Computed values

Calculations on Sn₂SbO₆ in P4₂/mnm with DFT (r2SCAN) yield a variation of reflectance R with polarisation at 555 nm of 4 points.

Calculations on a v_Cu center in Cu₂ZnGeSe₂S₂ in Pmn2₁ (optimal growth conditions for forming the defect) with r2SCAN with HSE06 band edges yield an energy of defect formation with the Fermi level at the gap centre of 0.21 eV.